HSE06 run on NdRu2O5 (Pnma) (remark: 4f levels left out) finished: calculated energy band gap = 1.70 eV